Computed values

tetragonal GaZn2PN4 (space group I-4, No. 82); DFT-r2SCAN; unit cell volume (16 atoms): 169.5 Å³
monoclinic Sn2CuAg5 (space group Pm, No. 6); DFT-PBEsol; unit-cell volume (8 atoms): 139.9 Å³
tetragonal SnPb7Se8 (space group P4/mmm, No. 123); DFT-r2SCAN; cell volume V: 468.2 Å³; number of atoms in the cell: 16
tetragonal Ga4NP2As (space group P-4m2, No. 115); DFT-PBEsol; unit cell volume (Z = 1): 145.2 Å³; volume per atom: 18.15 Å³
cubic Sn3Ga (space group Fm-3m, No. 225); DFT-PBE; unit cell volume: 413.1 Å³; number of formula units Z: 4
wurtzite zinc monoxide (space group P6_3mc, No. 186); rev-vdW-DF2; cell volume (Z = 2): 48.28 Å³
tetragonal RuAlLa2O6 (space group P4/mmm, No. 123); LAK; volume of the conventional unit cell (10 atoms): 120.3 Å³; volume per atom: 12.03 Å³
HgBe5Te6 (space group Cm); DFT-PBEsol; unit cell volume (Z = 2): 572.5 Å³